Simulation summary

compound; symmetry; functional; result
C₆H₄Ag₂N₂O₅; P2₁/c; r²SCAN+rVV10; "per-atom electron population of the occupied N(2p) states 3.3; occupied N 2p band center relative to the valence band maximum -5.51 eV; per-atom electron population of the occupied H(1s) states 0.5; occupied H 1s band center relative to the valence band maximum -7.51 eV"
CaCu₃Ga₂Ru₂O₁₂; Pn3̄; r²SCAN+U; "per-atom electron population of the occupied Ru(4d) states 5.6; occupied Ru 4d band center relative to the valence band maximum -4.46 eV; per-atom electron population of the occupied O(2p) states 5.0; occupied O 2p band center relative to the valence band maximum -3.66 eV"
Y3Au; Cmcm; r2SCAN; "per-atom electron population of the occupied Y(4d) states 2.0; mean energy of the filled yttrium 4d states measured from the Fermi level -1.33 eV; per-atom electron population of the occupied Au(5d) states 9.5; mean energy of the filled gold 5d states measured from the Fermi level -5.21 eV"
MnFeAl; I4mm; r2SCAN; "per-atom electron population of the occupied Mn(3d) states 5.7; mean energy of the filled manganese 3d states measured from the Fermi level -2.41 eV; per-atom electron population of the occupied Fe(3d) states 6.8; mean energy of the filled iron 3d states measured from the Fermi level -2.43 eV; per-atom electron population of the occupied Al(3p) states 2.6; mean energy of the filled aluminum 3p states measured from the Fermi level -3.65 eV"
cadmium dihydroxide; P3̄m1; r²SCAN+rVV10; "per-atom electron population of the occupied Cd(4d) states 9.9; occupied Cd 4d band center relative to the valence band maximum -5.95 eV; per-atom electron population of the occupied O(2p) states 5.2; occupied O 2p band center relative to the valence band maximum -2.85 eV; per-atom electron population of the occupied H(1s) states 0.3; occupied H 1s band center relative to the valence band maximum -5.61 eV"
Nb₄BTe₅; C2/m; r2SCAN; "per-atom electron population of the occupied Te(5p) states 4.2; mean energy of the filled tellurium 5p states measured from the Fermi level -3.15 eV"
Ca₃LaTe₄; Cmmm; r²SCAN+rVV10; "per-atom electron population of the occupied La(5d) states 2.2; per-atom electron population of the occupied La(4f) states 0.2; mean energy of the filled lanthanum 4f states measured from the Fermi level -2.85 eV; per-atom electron population of the occupied Te(5s) states 1.8; mean energy of the filled tellurium 5s states measured from the Fermi level -12.25 eV; per-atom electron population of the occupied Te(5p) states 5.1"
Na₂La₂PtO₆; C2; r2SCAN; "per-atom electron population of the occupied O(2p) states 4.9; occupied O 2p band center relative to the valence band maximum -2.63 eV"
LaPd₄Ga₂; P4₂/mnm; r2SCAN; "per-atom electron population of the occupied Ga(4s) states 1.2; mean energy of the filled gallium 4s states measured from the Fermi level -6.80 eV; per-atom electron population of the occupied Ga(4p) states 2.0; mean energy of the filled gallium 4p states measured from the Fermi level -3.11 eV"
Zr2AlGe3; Amm2; r2SCAN; "per-atom electron population of the occupied Ge(4p) states 2.8; mean energy of the filled germanium 4p states measured from the Fermi level -3.21 eV"
MgNiPtGa; I4̄m2; r2SCAN; "per-atom electron population of the occupied Ga(4p) states 2.8; mean energy of the filled gallium 4p states measured from the Fermi level -4.17 eV"
NdPtIn; P6̄2m; r2SCAN; "per-atom electron population of the occupied Nd(5d) states 2.2; mean energy of the filled neodymium 5d states measured from the Fermi level -2.52 eV; per-atom electron population of the occupied Pt(5d) states 9.0; mean energy of the filled platinum 5d states measured from the Fermi level -3.33 eV; per-atom electron population of the occupied In(5s) states 1.2; mean energy of the filled indium 5s states measured from the Fermi level -5.80 eV"
Ta₃NbGe₂C₂; P3m1; r2SCAN; "per-atom electron population of the occupied Ta(5d) states 3.9; mean energy of the filled tantalum 5d states measured from the Fermi level -3.74 eV; per-atom electron population of the occupied Nb(4d) states 4.2; mean energy of the filled niobium 4d states measured from the Fermi level -3.45 eV; per-atom electron population of the occupied Ge(4s) states 1.4; mean energy of the filled germanium 4s states measured from the Fermi level -9.24 eV"
GdNiO3; R-3c; r²SCAN+U; "per-atom electron population of the occupied O(2p) states 4.9; mean energy of the filled oxygen 2p states measured from the Fermi level -3.25 eV"
C₈H₁₂HgN₂S₂; C2/c; r²SCAN+rVV10; "per-atom electron population of the occupied C(2p) states 2.8; occupied C 2p band center relative to the valence band maximum -5.33 eV; per-atom electron population of the occupied S(3p) states 4.5; occupied S 3p band center relative to the valence band maximum -2.10 eV"
Ti4GaGe7; I-4m2; r2SCAN; "per-atom electron population of the occupied Ge(4s) states 1.4; mean energy of the filled germanium 4s states measured from the Fermi level -8.96 eV; per-atom electron population of the occupied Ge(4p) states 2.8; mean energy of the filled germanium 4p states measured from the Fermi level -3.93 eV"
RbK2Mg2F7; I4/mmm; r2SCAN; "per-atom electron population of the occupied Rb(4p) states 6.0; occupied Rb 4p band center relative to the valence band maximum -6.45 eV; per-atom electron population of the occupied K(3p) states 6.0; occupied K 3p band center relative to the valence band maximum -9.47 eV; per-atom electron population of the occupied F(2p) states 5.8; occupied F 2p band center relative to the valence band maximum -1.03 eV"
CaY₃S₄; I4/mmm; r2SCAN; "per-atom electron population of the occupied Y(4d) states 2.2; per-atom electron population of the occupied S(3p) states 4.8; mean energy of the filled sulfur 3p states measured from the Fermi level -5.38 eV"
MgPd₂Al₉; I4₁/amd; r2SCAN; "per-atom electron population of the occupied Pd(4d) states 9.3; mean energy of the filled palladium 4d states measured from the Fermi level -4.74 eV; per-atom electron population of the occupied Al(3p) states 2.2; mean energy of the filled aluminum 3p states measured from the Fermi level -4.25 eV"
C₃H₇NS; P2₁2₁2₁; r²SCAN+rVV10; "per-atom electron population of the occupied C(2p) states 2.9; occupied C 2p band center relative to the valence band maximum -5.76 eV; per-atom electron population of the occupied H(1s) states 0.6; occupied H 1s band center relative to the valence band maximum -5.85 eV; per-atom electron population of the occupied N(2p) states 2.8; occupied N 2p band center relative to the valence band maximum -5.53 eV"
LaScIr; P4/nmm; r2SCAN; "per-atom electron population of the occupied Ir(5d) states 8.1; mean energy of the filled iridium 5d states measured from the Fermi level -2.78 eV"
Cs2Zn5(HPO4)6·4H2O; P-1; r²SCAN+rVV10; "per-atom electron population of the occupied P(3p) states 1.1; occupied P 3p band center relative to the valence band maximum -5.08 eV; per-atom electron population of the occupied O(2p) states 5.1; occupied O 2p band center relative to the valence band maximum -3.01 eV"
Pd₅AgTe; P4/mmm; r2SCAN; "per-atom electron population of the occupied Pd(4d) states 9.4; mean energy of the filled palladium 4d states measured from the Fermi level -2.51 eV; per-atom electron population of the occupied Ag(4d) states 9.8; mean energy of the filled silver 4d states measured from the Fermi level -4.00 eV; per-atom electron population of the occupied Te(5s) states 1.7; mean energy of the filled tellurium 5s states measured from the Fermi level -12.79 eV"
Mg₄Pd₅Ga; P4/mmm; r2SCAN; "per-atom electron population of the occupied Pd(4d) states 9.6; mean energy of the filled palladium 4d states measured from the Fermi level -3.39 eV; per-atom electron population of the occupied Ga(4s) states 1.1; mean energy of the filled gallium 4s states measured from the Fermi level -7.50 eV; per-atom electron population of the occupied Ga(4p) states 2.3; mean energy of the filled gallium 4p states measured from the Fermi level -3.99 eV"